Simulation summary

hexagonal lanthanum monosulfide (LaS) in P6_3/mmc by r2SCAN meta-GGA => unit-cell volume (4 atoms) 105.1 Å³, volume per atom 26.26 Å³
orthorhombic Be2B2O5 in Cmc2_1 by r2SCAN meta-GGA => unit cell volume (Z = 4) 258.1 Å³, volume per atom 7.170 Å³
YHBrI in P-3m1 by rVV10 => unit-cell volume (8 atoms) 196.8 Å³
Cs2TlCl3 in Immm by PET-OMAD-S (machine-learned potential) => unit-cell volume 450.2 Å³, number of formula units Z 2
MoSi7C8 in R3m by GFN1-xTB (tight binding) => cell volume V (hexagonal axes, Z = 3) 558.2 Å³
tetragonal RuRh2Pd5 in P4/mmm by DFT (PBE) => unit cell volume 118.3 Å³, number of atoms in the cell 8, volume per atom 14.79 Å³
cubic Eu4CoSn in F-43m by PBE+U => unit cell volume 3057 Å³, number of atoms in the cell 96, volume per atom 31.84 Å³
GdPtCu3Be in P-6m2 by r2SCAN meta-GGA => conventional cell volume (Z = 1) 90.24 Å³
orthorhombic La5RuIn2 in Pbam by r2SCAN meta-GGA => unit cell volume 513.1 Å³, number of formula units Z 2
orthorhombic NaTaWN4 in Pnma by r2SCAN meta-GGA => volume of the conventional unit cell 360.1 Å³, number of formula units Z 4
tetragonal LaTaSbO in P4/nmm by MACE-MPA-0 (machine-learned potential) => unit cell volume (8 atoms) 168.7 Å³
tetragonal ZrCuGe in P4/nmm by r2SCAN meta-GGA => cell volume 97.64 Å³, number of formula units Z 2, volume per atom 16.27 Å³
orthorhombic Ba2MgP2 in Cmc2_1 by PET-OMat-S (machine-learned potential) => cell volume 620.6 Å³, number of atoms in the cell 20
cubic MgCd3O4 in P-43m by HSE06 hybrid DFT => cell volume V 120.5 Å³, number of formula units Z 1, volume per atom 15.07 Å³
alpha-tungsten disilicide by MS2 => unit cell volume 79.94 Å³, number of formula units Z 2, volume per atom 13.32 Å³
tetragonal Sc2HfGa in P4/mmm by DFT (PBEsol) => volume of the conventional unit cell (4 atoms) 81.25 Å³
monoclinic MnVB6 in Cm by MACE-MPA-0 (machine-learned potential) => cell volume V (16 atoms) 120.6 Å³
CsCl-type IrGa by r2SCAN meta-GGA => volume of the conventional unit cell (2 atoms) 27.72 Å³
triclinic MgZn3Ga2P2N8 in P1 by r2SCAN+D3(BJ)-ATM => unit cell volume (16 atoms) 170.0 Å³
tetragonal CsSc4Ru2Te2 in P4/mmm by DFT (PBE) => conventional cell volume 247.6 Å³, number of formula units Z 1, volume per atom 27.51 Å³
tetragonal Co2MnGe in P4/mmm by r2SCAN meta-GGA => volume of the conventional unit cell (Z = 1) 46.36 Å³
orthorhombic Ru3Ir in Immm by DFT (PBEsol) => unit-cell volume 112.5 Å³, number of atoms in the cell 8, volume per atom 14.06 Å³
hcp hafnium in P6_3/mmc by DFT (PBEsol) => unit-cell volume 43.08 Å³, number of atoms in the cell 2
monoclinic Ga3Al2Bi2Sb3 in C2 by DFT-LDA => cell volume (20 atoms) 580.5 Å³